{"formula": "KLiS", "sg": "P4/nmm", "xc": "r2SCAN+rVV10", "cell volume [Å³]": 127.0, "number of formula units Z": 2}
{"formula": "TaNb2Mo3", "sg": "Cmm2", "xc": "DFT-r2SCAN", "cell volume [Å³]": 200.4, "number of formula units Z": 2}
{"formula": "Mg2SSe", "sg": "I-42d, No. 122", "xc": "PET-OMat-S (machine-learned potential)", "cell volume [Å³]": 399.3, "number of formula units Z": 4}
{"formula": "CsSbN", "sg": "C2/m, No. 12", "xc": "DFT-HSE06", "remark": "doubtful: it relaxed to a cell whose proportions differ from the given one's by over 8%", "cell volume [Å³]": 490.5, "number of atoms in the cell": 12, "volume per atom [Å³]": 40.87}